Computed values

| crystal | symmetry | functional | E_f [eV atom⁻¹] |
|---|---|---|---|
| Ba2SmCu3O6 | P4/mmm | DFT (r2SCAN) | -2.12 |
| In₂TeS₄ | Pmma, no. 51 | DFT (r2SCAN) | -0.33 |